Crystal; Symmetry; Functional; Result
V12FeSn3; Pmmm; r2SCAN meta-GGA; magnetic moment 1.43 μB per formula unit
LaMnAsTe; I-4m2; r²SCAN+rVV10; magnetic moment 0.00 μB per formula unit
Cs6BiH2I; Imm2; r²SCAN+rVV10; total magnetic moment 0.00 μB/formula unit
Ra2IrH4; I4/mmm; r2SCAN meta-GGA; total magnetic moment 0.00 μB per formula unit
Rb2PbZnBr6; C2/m; r²SCAN+rVV10; net magnetic moment 0.00 μB per formula unit
LiSnSe2; P-3m1; r²SCAN+rVV10; net magnetic moment 0.00 μB/formula unit
CuAs; P63/mmc; r²SCAN+rVV10; net moment 0.00 μB/formula unit
CsHgTeO3; R-3m; r2SCAN meta-GGA; net moment m per formula unit 0.00 μ_B